Computed values

crystal  symmetry  system  theory  formation energy with the Fermi level at midgap [eV]
rhombohedral Bi2ZnZrO6  R3  H interstitial defect (H_i), at the defect's most favorable μ limit  r2SCAN with HSE06 band edges  0.56